Computed values

monoclinic V4Fe2O13 (P21/c) / r²SCAN+U / bulk over shear modulus: 1.51 / longitudinal sound speed: 5.13 km/s / transverse sound speed: 3.04 km/s / mean sound speed: 3.37 km/s / Debye temperature: 409 K / minimum lattice thermal conductivity: 1.0 W/(m K)
orthorhombic Pt2RhW (Pmmn) / DFT-r2SCAN (remark: metallic, and in good metals electrons carry most of the heat) / bulk over shear modulus: 2.82 / longitudinal sound speed: 4.88 km/s / transverse sound speed: 2.39 km/s / mean sound speed: 2.69 km/s / Debye temperature: 326 K / minimum lattice thermal conductivity: 0.89 W/(m K)
D022 Al3Nb / DFT-r2SCAN (remark: metallic, and in good metals electrons carry most of the heat) / bulk over shear modulus: 1.19 / longitudinal sound speed: 7.95 km/s / transverse sound speed: 5.01 km/s / mean sound speed: 5.51 km/s / Debye temperature: 655 K / minimum lattice thermal conductivity: 1.6 W/(m K)
monoclinic InPt2Ca2Ge3 (Cm) / DFT-r2SCAN (remark: metallic, and in good metals electrons carry most of the heat) / bulk over shear modulus: 2.03 / longitudinal sound speed: 3.68 km/s / transverse sound speed: 2.01 km/s / mean sound speed: 2.24 km/s / Debye temperature: 246 K / minimum lattice thermal conductivity: 0.58 W/(m K)
monoclinic La6As3PS2 (C2/m) / r²SCAN+rVV10 (remark: metallic, and in good metals electrons carry most of the heat) / bulk over shear modulus: 1.70 / longitudinal sound speed: 4.91 km/s / transverse sound speed: 2.82 km/s / mean sound speed: 3.13 km/s / Debye temperature: 308 K / minimum lattice thermal conductivity: 0.64 W/(m K)
orthorhombic Ga4LaBa (Immm) / DFT-r2SCAN (remark: metallic, and in good metals electrons carry most of the heat) / bulk over shear modulus: 1.39 / longitudinal sound speed: 4.30 km/s / transverse sound speed: 2.61 km/s / mean sound speed: 2.88 km/s / Debye temperature: 289 K / minimum lattice thermal conductivity: 0.60 W/(m K)
orthorhombic RuZrGe (Ima2) / DFT-r2SCAN (remark: metallic, and in good metals electrons carry most of the heat) / bulk over shear modulus: 1.92 / longitudinal sound speed: 6.06 km/s / transverse sound speed: 3.36 km/s / mean sound speed: 3.74 km/s / Debye temperature: 438 K / minimum lattice thermal conductivity: 1.1 W/(m K)
trigonal Cd2EuP2 (P-3m1) / DFT-r2SCAN / bulk over shear modulus: 1.60 / longitudinal sound speed: 4.20 km/s / transverse sound speed: 2.45 km/s / mean sound speed: 2.72 km/s / Debye temperature: 284 K / minimum lattice thermal conductivity: 0.62 W/(m K)